Within r2SCAN, Cr2HfS4 (C2/m, monoclinic) (remark: without LO-TO splitting) is found to have a highest zone-center phonon of 360 cm⁻¹.
Ti2MoAu (Fm-3m, cubic) was studied in LDA (remark: without LO-TO splitting), where its highest zone-center phonon equals 240 cm⁻¹.
Within r2SCAN, spinel ZnIn2O4 (remark: without LO-TO splitting) is found to have a highest zone-center phonon of 596 cm⁻¹.
Within HSE06, Mn2SnS4 (Cmmm, orthorhombic) (remark: without LO-TO splitting) is found to have a highest zone-center phonon of 311 cm⁻¹.
Na2HfBrI5 (I4mm, tetragonal) was studied in PBEsol (remark: without LO-TO splitting), where its highest zone-center phonon equals 203 cm⁻¹.
Rb2YBiTe4 (P2/m, monoclinic) was studied in r2SCAN (remark: without LO-TO splitting), where its highest zone-center phonon equals 162 cm⁻¹.
CoRuAu2 (I-4m2, tetragonal) was studied in PBEsol (remark: without LO-TO splitting), where its highest zone-center phonon equals 193 cm⁻¹.
Within PBEsol, Pd2AuAl (P4/mmm, tetragonal) (remark: without LO-TO splitting) is found to have a highest zone-center phonon of 326 cm⁻¹.